Calculated properties

Compound & Space group & Theory & Remark & Magnetic moment [μB/formula unit] \\
\hline
yttrium hafnium nitride Y$_{10}$Hf$_{13}$N$_{24}$ & P$\bar{3}$m1, No. 164 & r2SCAN meta-GGA & - & 0.00 \\
RbNiSbF6 & P3 & DFT (PBEsol) & - & 2.00 \\
Zr$_{3}$Pd$_{2}$Zn intermetallic & P4mm, No. 99 & r2SCAN meta-GGA & - & 0.60 \\
CaSi7N10 & Pc & r2SCAN meta-GGA & - & 0.00 \\
lithium phosphide LiP & P2$_{1}$/c, No. 14 & r2SCAN meta-GGA & - & 0.00 \\
K3Na3La4O9 & R3m & DFT-LDA & - & 0.00 \\
barium bismuth telluride Ba$_{4}$Bi$_{2}$Te & I$\bar{4}$2d, No. 122 & r2SCAN+rVV10 & - & 0.00 \\
strontium copper fluoride Sr$_{2}$CuF$_{8}$ & C2/m, No. 12 & LDA+U & - & 1.00 \\
magnesium chromium technetium oxide Mg$_{3}$Cr$_{2}$Tc$_{3}$O$_{12}$ & R3, No. 146 & r2SCAN+U & - & 0.00 \\
Ca$_{3}$EuGe$_{2}$As$_{4}$ & Cm, No. 8 & r2SCAN meta-GGA & another spin order may be lower & 6.99 \\
potassium magnesium beryllium fluoride K$_{2}$MgBeF$_{6}$ & Fm$\bar{3}$m, No. 225 & r2SCAN meta-GGA & - & 0.00 \\
In2Ga3AlAs6 & P21 & r2SCAN+rVV10 & - & 0.00 \\
CuAl2O4 & Fd-3m & PBE+D3 & - & 1.00 \\
Ra2TeF2 & I4/mmm & r2SCANh & - & 0.00 \\
La$_{2}$CoGa$_{4}$Sn$_{2}$ intermetallic & I4/mmm, No. 139 & r2SCAN meta-GGA & - & 0.00 \\
calcium zirconium oxide Ca$_{2}$ZrO$_{4}$ & Pbca, No. 61 & r2SCAN meta-GGA & - & 0.00 \\
FeC$_{2}$N$_{2}$S$_{2}$ & C2/m, No. 12 & HSE06 hybrid DFT & other calculations of this phase find no net moment & 4.00 \\
niobium manganese antimonide NbMnSb & F$\bar{4}$3m, No. 216 & DFT (PBE) & - & 1.00 \\
trigonal V$_{6}$C$_{5}$ & - & r2SCAN meta-GGA & - & 0.00 \\
rubidium titanium cadmium arsenide RbTiCdAs$_{2}$ & Pnma, No. 62 & r2SCAN meta-GGA & - & 1.0 \\
PtNi$_{2}$ intermetallic & Immm, No. 71 & DFT (PBEsol) & - & 1.71 \\
NbCo$_{2}$Ni intermetallic & P4/mmm, No. 123 & DFT-LDA & - & 0.68 \\
iron aluminum silicide Fe$_{3}$Al$_{2}$Si & P$\bar{3}$m1, No. 164 & r2SCAN meta-GGA & the magnetic order is undecided & 0.00 \\
cubic Zn$_{3}$N$_{2}$ & - & HSE06 hybrid DFT & - & 0.00 \\
Ca$_{3}$Mn$_{2}$CoRu$_{3}$Sb$_{6}$ & F222, No. 22 & DFT (PBEsol) & doubtful; another spin order may be lower & 4.78 \\
La$_{15}$TcO$_{16}$Se$_{4}$S$_{8}$ & Pm, No. 6 & r2SCAN meta-GGA & the magnetic order is undecided & 4.00 \\
WMo$_{3}$Re$_{4}$ intermetallic & Pmm2, No. 25 & r2SCAN meta-GGA & - & 0.00 \\
BiSb & P63mc & r2SCAN+rVV10 & - & 0.00 \\
chromium platinum sulfide CrPtS$_{2}$ & R$\bar{3}$m, No. 166 & HSE12s & doubtful: it relaxed to a cell whose proportions differ from the given one's by over 8%; another spin order may be lower & 2.90 \\
FeNiP & P-62m & r2SCAN meta-GGA & - & 0.00 \\
HfV$_{5}$Nb$_{2}$Co$_{4}$ intermetallic & I4/mmm, No. 139 & DFT (PBEsol) & another spin order may be lower & 5.23 \\
VPd2Au5 & Pbam & r2SCAN meta-GGA & - & 0.00 \\